First-principles data

Within r²SCAN, ZrMoN (P4/nmm) is found to have an avg. imaginary dielectric constant from band-to-band transitions (800–2500 nm) of 17.2, an average C_abs/V of a small sphere in water (λ = 700–1350 nm) of 6.8 μm² per μm³ and an average C_abs/V of a small sphere in water (λ = 400–700 nm) of 10.9 μm² per μm³.